Simulation summary

Formula	Space group	Case	Functional	Specific surface energy [J/m2]
3R-MoS2	R3m	(11-20) surface	r2SCAN+rVV10	2.15
Ni5Zn	Pmmn, #59	(010) facet	DFT (r2SCAN)	1.89
RbBa2TiO4F	I4/mcm, #140	(101) facet	DFT (r2SCAN)	0.61
ordered PdIn0.5Ga0.5	P6_3/mmc, #194	(10-16) facet	DFT (r2SCAN)	1.23